{"formula": "ordered Mg1.5Zn0.5Sn", "sg": "Ibam", "xc": "DFT (r2SCAN)", "DOS at the Fermi level (SOC included) [per eV per atom]": 0.28}
{"formula": "IrOsGd2P2O2", "sg": "P-4m2", "xc": "DFT (r2SCAN)", "DOS at the Fermi level (SOC included) [per eV per atom]": 0.14}
{"formula": "Ga4Au2Ca", "sg": "Pnma", "xc": "DFT (r2SCAN)", "DOS at the Fermi level (SOC included) [per eV per atom]": 0.29}
{"formula": "Ca2IrAgC", "sg": "P4/mmm", "xc": "DFT (r2SCAN)", "DOS at the Fermi level (SOC included) [per eV per atom]": 0.35}